Calculated properties

When electrons as charge carriers in BiNNd2 (space group P4/nmm) is calculated with r2SCAN + SOC (remark: The undoped crystal's own electrons and holes change the coefficient by 10 μV/K or more up to 10²⁰ per cm³ at 300 K, up to 10²⁰ at 600 K and up to 10²¹ at 900 K, and the second set's often at heavier doping and lower temperature too. Those values, of which some even have their sign reversed, hang on the overlap, and on giving electrons and holes the same relaxation time. r2SCAN can close a real gap. In the DFT code and without spin-orbit coupling, HSE06 gives these bands no gap), the Seebeck coefficient at 900 K (doping 1e+18 per cm³) is -5 μV/K, the Seebeck coefficient at 900 K (doping 1e+19 per cm³) is -6 μV/K, the Seebeck coefficient at 900 K (doping 1e+20 per cm³) is -17 μV/K and the Seebeck coefficient at 900 K (doping 1e+21 per cm³) is -73 μV/K.

When tricalcium silicate (space group P-43m) is calculated with DFT-LDA, the mean electron mass is 0.44 electron masses.

When La2ScPt4Si3 (space group P-4m2) is calculated with r2SCAN meta-GGA, the states at Fermi level with spin-orbit coupling is 0.65 per eV per atom and the cohesive energy with spin-orbit coupling is 5.80 eV/atom.

When Mn8Sc3W (space group P1) is calculated with r2SCAN meta-GGA, the field gradient Vzz (W) is -4.38 ×10²¹ V/m² and the field gradient's asymmetry (W) is 0.84.

When CaCo2Si2 (space group I4/mmm) (under biaxial strain of -2.4% in the (001) plane) is calculated with DFT (PBEsol), the lowest optical phonon at the zone centre (negative if imaginary) is 222.5 cm⁻¹.

When Bi2CmO4At (space group P4/mmm) is calculated with r2SCAN meta-GGA, the energy above hull is 0.0 meV/atom, the density is 9.94 g/cm³, the net moment is 0.00 μB per formula unit and the formation energy with spin-orbit coupling is -1.796 eV/atom.

When an AuBiNa2(1 1 0) slab (space group Cmcm) (terminated by a half layer of Na over Bi, from the bulk band edges) is calculated with HSE06 hybrid DFT, the surface electron affinity is 2.89 eV.

In the lab, GaS (P63/mmc) shows a formation enthalpy of -209.3 kJ/mol, or -1.085 eV/atom (298 K). When gallium(II) sulfide (space group Pnnm) is calculated with r2SCAN meta-GGA, the energy of formation is -0.72 eV per atom.